First-principles data

Task: estimate the r²SCAN result for B₂Ir₂Rh [#11].
Answer: mean Bader basin volume (Rh) 14.9 Å³, mean Bader basin volume (Ir) 15.1 Å³ and mean Bader basin volume (B) 6.0 Å³

Q: What does r²SCAN give for barium samarium niobate (Ba₂SmNbO₆) [#225]?
A: The mean Bader basin volume (Ba) is 23.8 Å³, the mean Bader basin volume (Sm) is 14.5 Å³, the mean Bader basin volume (Nb) is 8.7 Å³ and the mean Bader basin volume (O) is 14.4 Å³.

Q: What does r²SCAN give for ZrRhCu [Imm2]?
A: The mean Bader basin volume (Zr) is 13.1 Å³, the mean Bader basin volume (Rh) is 19.7 Å³ and the mean Bader basin volume (Cu) is 14.5 Å³.

Q: What does r²SCAN give for Rb2AlH2F3 [Cmmm]?
A: The mean Bader basin volume (Rb) is 26.1 Å³, the mean Bader basin volume (Al) is 3.5 Å³, the mean Bader basin volume (H) is 14.0 Å³ and the mean Bader basin volume (F) is 15.0 Å³.

Q: What does r²SCAN give for Bi₄Pd₅ [#87]?
A: The mean Bader basin volume (Pd) is 18.5 Å³ and the mean Bader basin volume (Bi) is 28.7 Å³.

Task: estimate the r²SCAN result for MgTiPd2Ga2 [P-3m1].
Answer: mean Bader basin volume (Mg) 5.8 Å³, mean Bader basin volume (Ti) 11.1 Å³, mean Bader basin volume (Pd) 22.6 Å³ and mean Bader basin volume (Ga) 16.7 Å³

Q: What does r²SCAN+U give for tetragonal calcium manganite?
A: The mean Bader basin volume (Ca) is 11.0 Å³, the mean Bader basin volume (Mn) is 6.4 Å³ and the mean Bader basin volume (O) is 11.3 Å³.

Task: estimate the r²SCAN+rVV10 result for KNpCl6 [R-3].
Answer: mean Bader basin volume (K) 23.4 Å³, mean Bader basin volume (Np) 16.8 Å³ and mean Bader basin volume (Cl) 30.9 Å³

Task: estimate the r²SCAN result for Al₂FeRh [#123].
Answer: mean Bader basin volume (Fe) 17.5 Å³, mean Bader basin volume (Rh) 21.8 Å³ and mean Bader basin volume (Al) 6.2 Å³

Q: What does r²SCAN give for Sn₄Ti₆Y [#166]?
A: The mean Bader basin volume (Y) is 16.6 Å³, the mean Bader basin volume (Ti) is 14.0 Å³ and the mean Bader basin volume (Sn) is 30.5 Å³.

Task: estimate the r²SCAN+rVV10 result for RhVTe4 [Cm].
Answer: mean Bader basin volume (Rh) 17.4 Å³, mean Bader basin volume (V) 11.0 Å³ and mean Bader basin volume (Te) 30.6 Å³

Task: estimate the r²SCAN result for CoNTa₃ [#2].
Answer: mean Bader basin volume (Ta) 14.2 Å³, mean Bader basin volume (Co) 15.3 Å³ and mean Bader basin volume (N) 10.1 Å³

Task: estimate the r²SCAN result for TiRh5Ga4 [P4/mmm].
Answer: mean Bader basin volume (Ti) 9.7 Å³, mean Bader basin volume (Rh) 17.0 Å³ and mean Bader basin volume (Ga) 10.8 Å³

Task: estimate the r²SCAN result for Ga₂MnNi₃ [#123].
Answer: mean Bader basin volume (Mn) 10.9 Å³, mean Bader basin volume (Ni) 12.5 Å³ and mean Bader basin volume (Ga) 12.0 Å³

Q: What does r²SCAN give for IrK₂O₇Pr₂ [#167]?
A: The mean Bader basin volume (K) is 17.8 Å³, the mean Bader basin volume (Pr) is 17.4 Å³, the mean Bader basin volume (Ir) is 10.3 Å³ and the mean Bader basin volume (O) is 14.1 Å³.

Task: estimate the r²SCAN result for Cu₃F₅O [#2].
Answer: mean Bader basin volume (Cu) 8.5 Å³, mean Bader basin volume (O) 12.6 Å³ and mean Bader basin volume (F) 12.1 Å³

Task: estimate the r²SCAN result for Co₂Sc₂Si [#15].
Answer: mean Bader basin volume (Sc) 11.0 Å³, mean Bader basin volume (Co) 17.4 Å³ and mean Bader basin volume (Si) 19.0 Å³

Task: estimate the r²SCAN+rVV10 result for gallium bismuthide (GaBi) [#69].
Answer: mean Bader basin volume (Ga) 19.4 Å³ and mean Bader basin volume (Bi) 32.0 Å³

Q: What does r²SCAN+rVV10 give for AgSY₃ [#62]?
A: The mean Bader basin volume (Y) is 20.0 Å³, the mean Bader basin volume (Ag) is 39.4 Å³ and the mean Bader basin volume (S) is 26.9 Å³.

Task: estimate the r²SCAN result for Ag₆Au₅Zn [#12].
Answer: mean Bader basin volume (Ag) 16.3 Å³, mean Bader basin volume (Au) 19.0 Å³ and mean Bader basin volume (Zn) 12.6 Å³

Q: What does r²SCAN give for F₆RhZn [#163]?
A: The mean Bader basin volume (Zn) is 8.5 Å³, the mean Bader basin volume (Rh) is 10.4 Å³ and the mean Bader basin volume (F) is 12.9 Å³.

Task: estimate the r²SCAN result for Ca₆MgZn₂ [#71].
Answer: mean Bader basin volume (Ca) 20.9 Å³, mean Bader basin volume (Mg) 67.1 Å³ and mean Bader basin volume (Zn) 51.8 Å³

Task: estimate the r²SCAN result for FePt₆Sc [#123].
Answer: mean Bader basin volume (Sc) 9.0 Å³, mean Bader basin volume (Fe) 9.6 Å³ and mean Bader basin volume (Pt) 17.2 Å³

Task: estimate the r²SCAN result for Co₃NPd [#221].
Answer: mean Bader basin volume (Co) 9.9 Å³, mean Bader basin volume (Pd) 16.7 Å³ and mean Bader basin volume (N) 8.2 Å³

Task: estimate the r²SCAN+rVV10 result for SrPa2Se6 [P-31m].
Answer: mean Bader basin volume (Sr) 20.9 Å³, mean Bader basin volume (Pa) 20.0 Å³ and mean Bader basin volume (Se) 37.8 Å³

Task: estimate the r²SCAN result for MnP₂Pd₇ [#139].
Answer: mean Bader basin volume (Mn) 11.3 Å³, mean Bader basin volume (Pd) 16.3 Å³ and mean Bader basin volume (P) 12.7 Å³

Q: What does r²SCAN+rVV10 give for BiOSbSr₄ [#107]?
A: The mean Bader basin volume (Sr) is 20.6 Å³, the mean Bader basin volume (Bi) is 59.8 Å³, the mean Bader basin volume (Sb) is 56.1 Å³ and the mean Bader basin volume (O) is 17.5 Å³.

Q: What does r²SCAN give for Ag₇FSe₃ [#8]?
A: The mean Bader basin volume (Ag) is 18.7 Å³, the mean Bader basin volume (Se) is 23.4 Å³ and the mean Bader basin volume (F) is 12.6 Å³.

Q: What does r²SCAN+rVV10 give for AuLaSb₂ [#129]?
A: The mean Bader basin volume (La) is 22.4 Å³, the mean Bader basin volume (Au) is 22.4 Å³ and the mean Bader basin volume (Sb) is 29.7 Å³.

Q: What does r²SCAN give for As₃La₂Rh₄Zn [#115]?
A: The mean Bader basin volume (La) is 20.6 Å³, the mean Bader basin volume (Rh) is 18.8 Å³, the mean Bader basin volume (Zn) is 13.1 Å³ and the mean Bader basin volume (As) is 18.0 Å³.

Task: estimate the r²SCAN result for HfPd6Al5 [Immm].
Answer: mean Bader basin volume (Hf) 12.3 Å³, mean Bader basin volume (Pd) 21.6 Å³ and mean Bader basin volume (Al) 7.6 Å³

Task: estimate the r²SCAN result for cubic holmium oxide.
Answer: mean Bader basin volume (Ho) 13.5 Å³ and mean Bader basin volume (O) 15.3 Å³